Computed values

compound & symmetry & method & result \\
\hline
Sc5AlGaN7 & R3m & r2SCAN meta-GGA & unit cell volume (hexagonal axes, 42 atoms) 450.2 Å³; volume per atom 10.72 Å³ \\
Au1 F6 Sb1 & No. 2 & r2SCAN+rVV10 & unit cell volume 119.1 Å³; number of formula units Z 1 \\